Calculated properties

N-Nb2O5 in C2/m, holes; r2SCAN+SOC (remark: The holes are so heavy that they may hop rather than move in bands, which the calculation assumes); Seebeck coefficient at 900 K (doping 1e+18 per cm³) 790 μV/K; Seebeck coefficient at 900 K (doping 1e+19 per cm³) 592 μV/K; Seebeck coefficient at 900 K (doping 1e+20 per cm³) 393 μV/K; Seebeck coefficient at 900 K (doping 1e+21 per cm³) 192 μV/K